Simulation summary

[DFT (r2SCAN)] HgP2H4 (Cc): volume = 18 Å³ per atom
[DFT (r2SCAN)] Na₃AuIn₂ (Fd3̄m, no. 227): N(EF) including spin-orbit coupling = 0.43 per eV per atom
[DFT (r2SCAN)] La₂Co₂Al (Cmmm, no. 65): 3p orbital population per Al atom (occupied states) = 2.1, Al 3p-band center vs. EF (occupied states) = -1.58 eV
[HSE06+D3(BJ)] WMoS3Se (P-3m1), I substituting for Se, 1 in 6 (remark: doubtful: it includes the strain energy of another functional's geometry): substitutional energy = 1.8 eV